First-principles data

formula & space group & system & functional & remark & result \\
\hline
YbRhSn & P-62m, no. 189 & - & r²SCAN & - & tin electric field gradient (Vzz) 1.45 ×10²¹ V/m²; EFG asymmetry parameter η at the Sn site 0.42 \\
VPt3Se4Te4 & P3m1, no. 156 & FM & v2-sregTM & - & magnetic moment per atom 0.13 μ_B/atom \\
V2OF5 & P1, no. 1 & - & r²SCAN+U & - & electron effective mass 30.00 m₀ \\
BaCaNi4Si2 & P-6m2, no. 187 & - & r²SCAN & - & g(EF) 0.65 per eV per atom \\
BaRhAg2In4 & R-3m, no. 166 & (11-20) surface, film thickness 4.6 Å & HSE & doubtful: it includes the strain energy of another functional's geometry & surface formation energy 0.67 J/m^2 \\
Sc2HfTiRu2Co2 & P4mm, no. 99 & - & PBEsol+DMFT & - & maximum long-time d-shell magnetic moment in the paramagnetic phase 0.267 μ_B; largest instantaneous d-electron local moment 1.577 μ_B; quasiparticle mass enhancement 1.423 \\
C20H34N4O18U2 & P-1 & - & r²SCAN+rVV10 & - & magnetic moment per atom 0.00 μ_B/atom \\
Ag2Ga2Se3S & C2, no. 5 & - & r²SCAN & - & maximum phonon frequency 361 cm-1; frequency of the highest longitudinal optical (LO) mode at the Γ point 361 cm-1; mean vibrational frequency 151 cm-1; TD derived from the average phonon frequency 290 K; maximum phonon gap 43 cm-1; zero-point energy 28.1 meV/atom \\
Rb2CrH5 & P4/mmm, no. 123 & - & r²SCAN shifted to the HSE06 gap & - & static index of refraction (electronic only) 1.65; high-frequency dielectric constant 2.72; refractive index n (λ = 589 nm) 1.68; static electronic birefringence 0.015; birefringence at 589 nm 0.019; Abbe's number 26 \\
YAg2Zn3 & P6/mmm, no. 191 & - & r²SCAN & - & absorption cross section per unit volume of a small sphere in water from 400 to 700 nm 25 μm²/μm³; absorption cross section per unit volume of a small sphere in water from 700 to 1350 nm 4.7 μm²/μm³ \\
K3Bi2ScS6 & C2/m, no. 12 & - & r²SCAN+rVV10 & - & electron effective mass 0.62 m₀ \\
InGa3Sb4 & P-43m & - & r²SCAN+rVV10 & - & energy above the ground-state hull 14 meV/atom; cohesive energy Ec 3.06 eV per atom; density ρ 5.62 g/cm^3; DFT+SOC formation energy -0.191 eV per atom \\
NaAcS2 & I41/amd, no. 141 & - & r²SCAN+rVV10 & - & shortest Ac–S distance 2.98 Å; shortest Na–S distance 2.98 Å \\
Ca3LaPt2 & Pmc21, no. 26 & - & r²SCAN & - & wavelength of the dip in reflectivity 430 nm; minimum reflectance of the dip 22 % \\
Hf2Mn3Ge & P63/mmc, no. 194 & - & r²SCAN & - & magnitude of CQ(Mn) 26.3 MHz; highest ν_NQR(Mn) 7.58 MHz; germanium electric field gradient (Vzz) -5.09 ×10²¹ V/m²; EFG asymmetry parameter η at the Ge site 0.21; magnitude of CQ(Ge) 24.1 MHz; highest ν_NQR(Ge) 4.01 MHz \\
CaFeIn5 & P4/mmm, no. 123 & - & r²SCAN & - & plasma energy 3.41 eV; rms band velocity at the Fermi level 4.90 ×10⁵ m/s; ρ0λ product 22.5 ×10⁻¹⁶ Ω m²; smallest principal plasma frequency 3.11 eV; largest principal plasma frequency 3.93 eV; ρλ product along the best axis 17.3 ×10⁻¹⁶ Ω m² \\